First-principles data

At the r2SCAN level, Hf1 Ir2 Mg1 (space group Fm$\bar{3}$m, No. 225) shows a volume of the unit cell of 254.7 Å³ and a number of formula units Z of 4.
At the PBEsol level, Cu1 Ga2 P1 Se2 (space group I$\bar{4}$m2, No. 119) shows a volume of the unit cell (12 atoms) of 252.1 Å³.
At the r²SCAN+rVV10 level, Ag1 Sb5 Te4 (space group R$\bar{3}$m, No. 166) shows a volume of the unit cell (hexagonal axes) of 874.8 Å³ and a number of formula units Z of 3.
According to r2SCAN, Au1 Hf1 Pt1 (space group I4mm, No. 107) has a volume of the unit cell of 106.2 Å³, a number of atoms in the cell of 6 and a volume per atom of 17.70 Å³.
At the r2SCAN level, CoCu (space group Pmma) shows a volume of the unit cell (Z = 2) of 45.01 Å³.
At the PW91 level, Al2 Cs2 O3 S1 (space group R$\bar{3}$m, No. 166) shows a volume of the unit cell (hexagonal axes) of 501.5 Å³, a number of atoms in the cell of 24 and a volume per atom of 20.90 Å³.
According to vdW-DF-cx, Au1 Cu1 Ge2 La1 (space group I$\bar{4}$m2, No. 119) has a volume of the unit cell of 194.3 Å³, a number of atoms in the cell of 10 and a volume per atom of 19.43 Å³.
At the PET-MAD-S 1.6+D3(BJ) (machine-learned potential) level, Ge1 Li1 Ru1 Ta1 (space group F$\bar{4}$3m, No. 216) shows a volume of the unit cell of 222.0 Å³ and a number of formula units Z of 4.
According to rVV10, Mo2 S1 Se2 Te1 (space group Pm, No. 6) has a volume of the unit cell of 131.9 Å³ and a number of atoms in the cell of 6.
At the PBEsol level, Al2 Dy1 La5 (space group Amm2, No. 38) shows a volume of the unit cell of 456.6 Å³ and a number of formula units Z of 2.
At the r2SCAN level, C3 Ca2 Ru2 (space group P2$_1$/c, No. 14) shows a volume of the unit cell (14 atoms) of 200.2 Å³.
At the r2SCAN level, Ni1 Pd2 Sn1 (space group P4/mmm, No. 123) shows a volume of the unit cell of 59.80 Å³, a number of atoms in the cell of 4 and a volume per atom of 14.95 Å³.
At the r2SCAN level, Ca47 Mo1 O16 Sn16 (space group I4/mmm, No. 139) shows a volume of the unit cell (Z = 2) of 3554 Å³ and a volume per atom of 22.21 Å³.
According to r2SCAN, BaSr8Au4 (space group C2/m) has a volume of the unit cell of 1146 Å³ and a number of formula units Z of 2.
According to HSE06, In3AlNAs3 (space group Cm) has a volume of the unit cell (Z = 2) of 371.3 Å³ and a volume per atom of 23.20 Å³.
According to r2SCAN, O3 U1 (space group P6/mmm, No. 191) has a volume of the unit cell (Z = 3) of 231.2 Å³ and a volume per atom of 19.27 Å³.